DFT results

When HfI2Cl in Ama2 is calculated with rev-vdW-DF2, the volume of the unit cell is 545.1 Å³ and the number of atoms in the cell is 16. We ran r2SCAN+SOC on Zr5GeTa2C2 in I4/mmm and found that its unit cell volume is 359.6 Å³ and its number of formula units Z is 2. When La2AlSe5 in P1 is calculated with r2SCAN+rVV10, the unit cell volume (Z = 2) is 413.0 Å³. We ran r2SCAN+rVV10 on FrRaNbSe4 in P21/m and found that its cell volume (Z = 2) is 506.5 Å³ and its volume per atom is 36.18 Å³. We ran MS0 on SrCa2Se3 in Immm and found that its cell volume V is 338.1 Å³ and its number of formula units Z is 2. We ran PBEsol on rock-salt indium nitride in Fm-3m and found that its cell volume is 99.97 Å³, its number of formula units Z is 4 and its volume per atom is 12.50 Å³. We ran PBEsol on Ta2Ti2Mo5 in Fmm2 and found that its unit cell volume (36 atoms) is 569.9 Å³ and its volume per atom is 15.83 Å³. When lawsonite (CaAl2Si2O7(OH)2·H2O) in Cmcm is calculated with HSEsol, the volume of the conventional unit cell (Z = 4) is 660.4 Å³ and the volume per atom is 8.690 Å³. When GeSb2Se4 in R3m is calculated with vdW-DF-cx, the unit-cell volume (hexagonal axes, Z = 3) is 529.8 Å³ and the volume per atom is 25.23 Å³. We ran r2SCAN on PbTiS3 in P21/c and found that its unit cell volume (20 atoms) is 443.4 Å³. When W3SnS6Se2 in P3m1 is calculated with rVV10, the unit cell volume is 244.1 Å³ and the number of formula units Z is 1. We ran GFN1-xTB (tight binding) on SnGe7 in Pmm2 and found that its volume of the unit cell is 201.3 Å³ and its number of formula units Z is 1. When Cs3SO4F in I4/mcm is calculated with r2SCAN, the conventional cell volume is 766.0 Å³ and the number of atoms in the cell is 36. When LuCoGe3 in I4mm is calculated with SevenNet-l3i5 (machine-learned potential), the conventional cell volume (Z = 2) is 177.2 Å³ and the volume per atom is 17.72 Å³. We ran PBEsol on CsRbCd2SbAs in Imm2 and found that its volume of the conventional unit cell is 774.2 Å³, its number of formula units Z is 4 and its volume per atom is 32.26 Å³. When Ti2Ru2C3N in Cmmm is calculated with AM05, the cell volume V (16 atoms) is 157.6 Å³. We ran PET-OMAD-S+D3(BJ) (machine-learned potential) on Zr3SSe5 in Cm and found that its cell volume is 401.2 Å³ and its number of formula units Z is 2. We ran r2SCAN on MgTa2Co2 in P4/mbm and found that its cell volume is 150.5 Å³ and its number of formula units Z is 2. We ran r2SCAN on LaYNiMnO6 in Pc and found that its cell volume (Z = 2) is 224.8 Å³. When TlLaTe2 in P4/mmm is calculated with r2SCAN+rVV10, the unit cell volume is 130.6 Å³, the number of formula units Z is 1 and the volume per atom is 32.66 Å³. When Li2VS2 in Fmm2 is calculated with SevenNet-l3i5 (machine-learned potential), the cell volume is 713.4 Å³ and the number of formula units Z is 8. We ran r2SCAN+U+rVV10 on CoC4O4·4H2O in C2/c and found that its cell volume V (84 atoms) is 761.0 Å³. When NbHfCN in R3m is calculated with r2SCAN, the conventional cell volume (hexagonal axes, 12 atoms) is 138.2 Å³ and the volume per atom is 11.52 Å³. When Co2NiSi3P6 in C2 is calculated with PBEsol, the cell volume is 392.2 Å³, the number of formula units Z is 2 and the volume per atom is 16.34 Å³. We ran PBEsol on GaB4N3P2 in Imm2 and found that its cell volume is 185.0 Å³ and its number of atoms in the cell is 20. When Nd2Al3Ge in Pmm2 is calculated with r2SCAN+rVV10, the volume of the unit cell is 137.3 Å³ and the number of formula units Z is 1. We ran r2SCAN on Ba4HgCdSn2 in R-3m and found that its volume of the conventional unit cell (hexagonal axes) is 907.7 Å³ and its number of atoms in the cell is 24. When YMn2Si2 in I4/mmm is calculated with r2SCAN, the volume of the conventional unit cell (Z = 2) is 158.0 Å³. We ran r2SCAN+rVV10 on KInP in C2/m and found that its conventional cell volume is 318.7 Å³ and its number of atoms in the cell is 12. We ran revTPSS on BeGeAs2 in R3m and found that its unit-cell volume (hexagonal axes) is 239.1 Å³, its number of formula units Z is 3 and its volume per atom is 19.92 Å³. We ran HSE06 on uranium trioxide in Pm-3m and found that its cell volume V (4 atoms) is 69.36 Å³ and its volume per atom is 17.34 Å³. We ran r2SCAN+U on Cr2MoO6 in Pbcn and found that its conventional cell volume is 366.1 Å³, its number of formula units Z is 4 and its volume per atom is 10.17 Å³.